Within hybrid DFT (HSE06), YBS3 in C2/m, no. 12 (+1.5% biaxial strain in the (001) plane) is found to have a lowest optical phonon at the zone centre (negative if imaginary) of 103.2 cm⁻¹.